Simulation summary

When Cd2TeSe (R3m, rhombohedral) (element: Cd) is calculated with r2SCAN meta-GGA, the mean screening shift of Cd 3d5/2 is 0.90 eV.